Simulation summary

| formula | space group | case | functional | result |
|---|---|---|---|---|
| SrNiO$_{3}$ | P6$_{3}$mc | Sr 3d core level, reference: strontium, in space group 225 | r2SCAN | binding energy from the valence band top 131.62 eV; binding energy shift -2.58 eV; initial state part of the shift -4.18 eV; screening part of the shift 1.60 eV |
| brookite TiO2 | Pbca | O 1s core level | HSE06 | binding energy from the valence band top 526.35 eV |